formula, space group, system, theory, remark, result
SrWON2, #1, "N-site S, at (0.26, 0.71, 0.74), Wyckoff 1a", r2SCAN with HSE06 band edges, further charges may be stable, "zero-phonon energy for hole capture at a centre of charge -1 1.14 eV; reorganization energy for hole capture by the q = -1 defect 0.20 eV; mean phonon energy E_ph for capture of a hole by the -1 charge state 58 meV; lower limit of the Huang-Rhys parameter for hole capture at q = -1 3.5; ΔE_b (classical, nonradiative hole capture, q = -1) 1.09 eV; luminescence band maximum for radiative capture of a hole by the defect with charge -1 0.94 eV"
Sr4SbAsO, #107, O vacancy, r2SCAN+rVV10 with HSE06 band edges, further charges may be stable, "zero-phonon energy for hole capture at a centre of charge 0 1.48 eV; reorganization energy for hole capture by the q = 0 defect 0.31 eV; mean phonon energy E_ph for capture of a hole by the 0 charge state 21 meV; lower limit of the Huang-Rhys parameter for hole capture at q = 0 14.6; ΔE_b (classical, nonradiative hole capture, q = 0) 1.11 eV; luminescence band maximum for radiative capture of a hole by the defect with charge 0 1.17 eV"